Computed values

Formula	Symmetry	Case	Theory	Remark	Result
digallium pentatelluride	C2/m	-	MACE-MPA-0 (machine-learned potential)	doubtful: it relaxed to a cell whose proportions differ from the given one's by over 8%	lowest q = 0 optical phonon frequency ν_opt (minus sign if imaginary) 27.15 1/cm
Zn(H2PO4)2·2H2O	P21/c	-	r²SCAN+rVV10	-	C46 1.0 GPa
Ca1 Cl6 Ge1 K2	R3	-	r²SCAN+rVV10	-	electron band mass 1.20 m_0
Cl6 Na1 Rb2 Rh1(10-10) surface	P-3m1	film 12.0 angstroms in thickness	HSE	-	average nearest-neighbor distance ⟨dNN⟩ 2.587 Å; film thickness (nucleus to nucleus) 10.06 Å; min. internuclear distance 2.351 Å
AlN	P42/mnm	Cr on Al's site	r²SCAN with HSE06 band edges	-	trap level Et − Ev (+/2+) 0.54 eV; trap depth Ec − Et (+/2+) 4.66 eV; trap level Et − Ev (0/+) 2.88 eV; trap depth Ec − Et (0/+) 2.32 eV; trap level Et − Ev (-/0) 3.98 eV; trap depth Ec − Et (-/0) 1.22 eV
Be1 Te3 Zn2	Cmc21	-	r²SCAN+D3(BJ)-ATM	-	mean atomic volume 26.1 A^3/atom
F6 Lu1 Nd1	Pmc21	-	r²SCAN	4f levels left out	calculated electronic band gap 8.23 eV
Zr4PdCu3	Cm	-	r²SCAN	-	E_form -0.27 eV/atom